Simulation summary

Q: What does DFT-r2SCAN give for brownmillerite-type Ca2MnGaO5 [Ima2] (remark: the magnetic order is undecided)?
A: The magnetic moment per formula unit is 4.00 μB.

Task: estimate the DFT-r2SCAN result for Zr3Ta5V16 [P-43m] (remark: the magnetic order is undecided).
Answer: magnetic moment per formula unit 3.93 μB

Task: estimate the LAK result for Heusler FeCo2Ge [Fm-3m].
Answer: magnetic moment per formula unit 6.00 μB

Q: What does DFT-r2SCAN give for Mn1 O8 Rb1 Ru2 [P-1]?
A: The magnetic moment per formula unit is 0.00 μB.